[B3PW91] A-type Y2O3 (P-3m1), -1% uniaxial strain along [11-20]: theoretical band gap = 6.08 eV [lab value: unstrained Y2O3 (Ia-3): band gap 5.6 eV (approximate)]